Simulation summary

HfTiC [Cmmm] / MACE-MPA-0 (machine-learned potential) / unit-cell volume (12 atoms): 175.7 Å³ / volume per atom: 14.64 Å³
ZnTi$_{2}$GeS$_{6}$ [Pm] / r2SCAN+rVV10 / conventional cell volume (80 atoms): 1602 Å³
PrPdGa$_{3}$ [I-4m2] / r2SCAN / unit cell volume (Z = 2): 192.1 Å³
Cs$_{3}$VO$_{4}$ [Pmmn] / PBE / cell volume: 390.1 Å³ / number of formula units Z: 2